At the r2SCAN+rVV10 with HSE06 band edges level, the vanadium vacancy (Vac_V) in V₂O₃(SeO₃)₂ (P2₁/c) (site 4e at 0.39 0.13 0.63) shows a trap level Et − Ev (+3/+2) of 0.64 eV, a trap depth Ec − Et (+3/+2) of 2.67 eV, a trap level Et − Ev (+2/+1) of 1.45 eV, a trap depth Ec − Et (+2/+1) of 1.85 eV, a trap level Et − Ev (+1/-1) of 1.68 eV and a trap depth Ec − Et (+1/-1) of 1.62 eV.
At the hybrid DFT (HSE06) level, Cl on O's site in Sr2GeO4 (Fddd) shows a trap level Et − Ev (+1/-1) of 4.14 eV and a trap depth Ec − Et (+1/-1) of 1.09 eV.
At the r2SCAN with HSE06 band edges level, a hydrogen interstitial defect (Hᵢ) in monoclinic CaGa₂O₄ shows a trap level Et − Ev (+1/-1) of 3.98 eV and a trap depth Ec − Et (+1/-1) of 0.90 eV.
At the r2SCAN+rVV10 with HSE06 band edges level, a silicon-for-aluminum substitution (SiAl) in Sr₂AlGeP (P2₁/m) shows a trap level Et − Ev (+1/0) of 0.49 eV and a trap depth Ec − Et (+1/0) of 0.19 eV.
According to r2SCAN+rVV10 with HSE06 band edges, a selenium antisite on the indium site (SeIn) in In₂TeSe₄ (I4/m) (remark: further charges may be stable) has a trap level Et − Ev (+1/0) of 0.71 eV, a trap depth Ec − Et (+1/0) of 1.34 eV, a trap level Et − Ev (0/-1) of 0.80 eV and a trap depth Ec − Et (0/-1) of 1.26 eV.
According to r2SCAN with HSE06 band edges, a cobalt-for-barium substitution (CoBa) in B1 BaO (remark: further charges may be stable) has a trap level Et − Ev (+2/+1) of 1.18 eV and a trap depth Ec − Et (+2/+1) of 2.15 eV.
At the r2SCAN with HSE06 band edges level, a carbon-for-oxygen substitution (CO) in BaTi₄O₉ (Pmmn) (site 2b at 0.25 0.75 0.16) (remark: further charges may be stable) shows a trap level Et − Ev (+4/-2) of 3.18 eV and a trap depth Ec − Et (+4/-2) of 1.26 eV.
According to DD-RSH-CAM, Fe on Dy's site in DyBi2O4I (P4/mmm) (remark: 4f levels left out) has a trap level Et − Ev (0/-1) of 1.52 eV and a trap depth Ec − Et (0/-1) of 1.08 eV.
According to hybrid DFT (HSE06), a fluorine-for-sulfur substitution (FS) in InGeS₃ (P-31m) has a trap level Et − Ev (+1/-1) of 1.09 eV and a trap depth Ec − Et (+1/-1) of 0.82 eV.
According to DFT (r2SCAN), the iron-fluorine pair (Fe_Ga–Fᵢ) in GaN (remark: Fe_Ga–F_i(+1) can rearrange into a lower defect; Fe_Ga–F_i can rearrange into a lower defect) has a trap level Et − Ev (+1/0) of -0.06 eV.
At the r2SCAN with HSE06 band edges level, Ge on Mg's site in MgGe2O5 (P-1) (remark: further charges may be stable) shows a trap level Et − Ev (+2/0) of 3.28 eV and a trap depth Ec − Et (+2/0) of 1.38 eV.
According to hybrid DFT (HSE06), Sn vacancy in amorphous SnO2 (mean over sites) (remark: this method failed its lab check; a learned potential made the glass; often metastable) has a trap level Et − Ev (-2/-3) of 2.72 eV, a trap depth Ec − Et (-2/-3) of -0.42 eV, a trap level Et − Ev (-2/-4) of 2.40 eV and a trap depth Ec − Et (-2/-4) of -0.09 eV.
According to hybrid DFT (HSE06), a phosphorus-for-sulfur substitution (PS) in SrS₃ (P-42₁m) (site 2c at 0 0.5 0.19) has a trap level Et − Ev (+1/0) of 0.61 eV, a trap depth Ec − Et (+1/0) of 1.97 eV, a trap level Et − Ev (0/-1) of 0.99 eV and a trap depth Ec − Et (0/-1) of 1.59 eV.
According to r2SCAN+rVV10 with HSE06 band edges, a cadmium antisite on the indium site (CdIn) in CdIn₂GeAs₄ (I-42m) has a trap level Et − Ev (0/-1) of 0.02 eV and a trap depth Ec − Et (0/-1) of 0.45 eV.
According to DD-RSH-CAM, a fluorine-for-sulfur substitution (FS) in BiPS₄ (Ibca) (site 16f at 0.1 0.11 0.5) (remark: further charges may be stable) has a trap level Et − Ev (+1/-1) of 2.44 eV and a trap depth Ec − Et (+1/-1) of 0.08 eV.
According to r2SCAN with HSE06 band edges, a chromium interstitial defect (Crᵢ) in GaAs (remark: further charges may be stable) has a trap level Et − Ev (+2/+1) of 0.11 eV and a trap depth Ec − Et (+2/+1) of 1.24 eV.